First-principles data

Calculations on intermetallic Ti4TaRh3 (P4/mmm) with r2SCAN meta-GGA yield a lowest optical phonon at the zone centre (negative if imaginary) of 66.75 cm⁻¹. Calculations on K2Pt(110) with a PbSe(110) overlayer with r2SCAN+rVV10 with HSE06 band edges yield a valence offset (film less substrate) of 1.27 eV and a conduction offset (film less substrate) of -0.240 eV. With DFT (PBEsol), we obtain for ordered Hf0.5Zr1.5N (Amm2) a lowest optical phonon at the zone centre (negative if imaginary) of 41.00 cm⁻¹. Calculations on a Ca substitutional on Ga complexed with a Fe substitutional on Ga in β-gallium oxide with PBE0 yield a transition level above valence band (+1/0) of 0.99 eV and a transition level above valence band (0/-1) of 1.66 eV. Calculations on Gd4CCl6 (Pbam) with r2SCAN+rVV10 yield a volume of 27.7 Å³/atom. With DFT-LDA, we obtain for potassium silver phosphide (K3Ag3P2) (R-3m) a lowest optical phonon at the zone centre (negative if imaginary) of 72.00 cm⁻¹. With HSE06 hybrid DFT, we obtain for a Ru substitutional on Sr in cubic strontium titanate (Pm-3m) (remark: The perfect crystal gains by a distortion that a defect or a carrier set off in the larger supercell, so it is probably unstable at 0 K, and these numbers are for the undistorted form) a transition level above valence band (+4/+3) of 0.36 eV, a transition level below conduction band (+4/+3) of 2.98 eV, a transition level above valence band (+3/+2) of 0.87 eV, a transition level below conduction band (+3/+2) of 2.47 eV, a transition level above valence band (+2/+1) of 1.65 eV and a transition level below conduction band (+2/+1) of 1.69 eV. With Stillinger-Weber (force field), we obtain for ordered Cd0.4Zn0.6S0.6Se0.4 (R3m) a lowest optical phonon at the zone centre (negative if imaginary) of 44.32 cm⁻¹. Calculations on strontium hafnium platinum oxide (Sr2HfPtO6) (Fm-3m) (pressurized to 10 GPa) with r2SCAN meta-GGA yield a lattice constant a of 7.924 Å, a density of 8.609 g/cm³ and a mean distance to the nearest neighbour of 2.133 Å. With r2SCAN+rVV10, we obtain for manganese uranium selenide (MnUSe4) (P2/m) a field gradient Vzz (Mn) of 0.43 ×10²¹ V/m², a field gradient's asymmetry (Mn) of 0.67, a quadrupole coupling size (Mn) of 3.47 MHz and a highest NQR line (Mn) of 0.969 MHz. With r2SCAN meta-GGA, we obtain for intermetallic SrAu12Al6 (R-3m) a states at Fermi level with spin-orbit coupling of 0.28 per eV per atom. With DD-RSH-CAM, we obtain for the Te vacancy in ordered Mg0.5Zn0.5Te (I-42d) a transition level above valence band (+2/0) of 1.60 eV, a transition level below conduction band (+2/0) of 1.75 eV, a transition level above valence band (0/-1) of 2.49 eV, a transition level below conduction band (0/-1) of 0.86 eV, a transition level above valence band (-1/-2) of 2.49 eV and a transition level below conduction band (-1/-2) of 0.86 eV. With r2SCAN meta-GGA, we obtain for intermetallic Sr2RhGa3 (P6_3/mmc) a bulk modulus of 58 GPa. With r2SCAN meta-GGA, we obtain for barium gallium titanium nitride (Ba3GaTiN4) (Cmcm) a volume of 22.4 Å³/atom. Calculations on Cu3PO4 (P-43m) with MACE-MPA-0 (machine-learned potential) yield a volume of 11.7 Å³/atom. With r2SCAN meta-GGA, we obtain for lithium palladium gold oxide (LiPdAu2O4) (C2/m) a calculated band gap of 0.00 eV.